Calculations on PbSnSe2 (R-3m) with PET-OMat-S (machine-learned potential) yield a volume of the conventional unit cell (hexagonal axes, Z = 3) of 346.7 Å³.
Calculations on Ta2V3Fe intermetallic (R-3m, rhombohedral) with r2SCAN yield a cell volume V (hexagonal axes) of 259.7 Å³, a number of atoms in the cell of 18 and a volume per atom of 14.43 Å³.
With r2SCAN, we obtain for Rb3MnO4 (rubidium manganese oxide) (I-42m, tetragonal) a volume of the conventional unit cell of 332.6 Å³ and a number of formula units Z of 2.
Calculations on ScAg4Sn (F-43m) with SevenNet-0 (machine-learned potential) yield a cell volume of 482.4 Å³, a number of atoms in the cell of 24 and a volume per atom of 20.10 Å³.